Simulation summary

* SrPb2S3 (No. 71): r2SCAN shifted to the HSE06 gap+SOC calculated energy difference ΔE (absorption onset minus band gap) 0.06 eV, direct absorption edge (α = 10 μm⁻¹) 1.89 eV, direct absorption coefficient at 589 nm 16 per μm, ideal solar cell efficiency for a 0.5 μm thick absorber with direct absorption only 31.0 %
* U4Tc7Ge6 (No. 229): DFT (r2SCAN) total DOS at the Fermi energy calculated with SOC 0.66 per eV per atom
* Dy2B4C (No. 71): DFT (r2SCAN) (remark: metallic, and in good metals electrons carry most of the heat) Pugh's ratio B/G 1.26, longitudinal elastic wave velocity (vl) 6.69 km/s, transverse acoustic velocity 4.15 km/s, Debye velocity 4.58 km/s, Debye characteristic temperature 603 K, minimum lattice thermal conductivity 1.6 W/m·K
* Ag2HgSiTe3Se (No. 8), Te vacancy (V_Te), site 2a at 0.32 0 0.79, in the growth that favours it most: r2SCAN+rVV10 with HSE06 band edges (remark: further charges may be stable) formation energy at the VBM for charge state +2 1.48 eV, formation energy at the VBM for charge state +1 1.84 eV, formation energy at the VBM for charge state 0 1.95 eV
* Er2Ni3Si5 (No. 72): DFT (r2SCAN) bare intraband plasma frequency ħω_p 3.39 eV, minimum principal-axis bare plasma energy ħω_p,min 2.74 eV, first (lowest) plasmon energy 18.35 eV, αs (opaque sample) 45 %, visible light transmittance of a 10 nm film 25 %, hyperbolic spectral bandwidth Δ(ħω) 0.00 eV
* Ba2YNbO6 (No. 87): DFT (r2SCAN) frequency-pressure slope of the highest phonon mode 6.3 cm-1/GPa, −d ln ω_max/d ln V 1.14, lowest mode gamma of vibrations at 50 cm-1 or higher 0.4, B 143 GPa
* Al8As7N (No. 216): PET-OMat-S (machine-learned potential) V/N 21.5 Å3/atom
* Sr2YbPaO6 (No. 166): DFT (r2SCAN) magnetization 0.072 T
* Lu2Ni17 (No. 194): DFT (r2SCAN) V/N 12.0 Å3/atom
* AgCuAl2Te4 (I-4), holes: HSE06+SOC S (300 K, doping 1e+18 cm⁻³) 456 μV/K, S (300 K, doping 1e+19 cm⁻³) 268 μV/K, S (300 K, doping 1e+20 cm⁻³) 113 μV/K, S (300 K, doping 1e+21 cm⁻³) 37 μV/K
* Ru3Co2Al5 (No. 166), at 3 GPa: PET-OMat-S (machine-learned potential) V/N 12.6 Å3/atom
* NaZn2GaTe4 (No. 121): DFT (r2SCAN) max. principal κL (300 K, BTE, r2SCAN) 2.24 W/m·K
* Zr3Zn (Pm-3m): DFT-PBEsol magnetic moment 0.00 μB/atom
* Ce2CmO6 (No. 164): DFT (r2SCAN) cerium 5d occupation number per atom 1.3, barycentre of the filled part of the Ce 5d band referenced to the Fermi energy -3.24 eV, cerium 4f occupation number per atom 0.9, barycentre of the filled part of the Ce 4f band referenced to the Fermi energy -1.69 eV, number of electrons in occupied 6d states per curium atom 1.3, Cm 6d band centre vs. EF (occupied states) -3.32 eV
* ZnGaAl3 (No. 11): DFT (r2SCAN) minimum zinc–aluminum bond distance d_min 2.64 angstrom, minimum Al–Al interatomic distance 2.76 angstrom, minimum zinc–gallium bond distance d_min 2.77 angstrom
* Ba2BiInTe5 (No. 36): r2SCAN+rVV10 electron effective mass 0.22 m_e